Calculations on In2 Se5 Sr2 (space group #46) with PET-OMAD-S (machine-learned potential) yield a unit cell volume (36 atoms) of 1044 Å³ and a volume per atom of 29.01 Å³.

With vdW-DF-cx, we obtain for Ta2VC (space group P63/mmc) a unit cell volume (Z = 2) of 111.6 Å³.